Computed values

C₈H₄₀N₄O₁₆P₄ [P2₁/c, no. 14]; r2SCAN+rVV10; nearest neighbours (H–O) 1.01 Å; nearest neighbours (H–N) 1.03 Å; nearest neighbours (C–H) 1.09 Å; nearest neighbours (P–O) 1.51 Å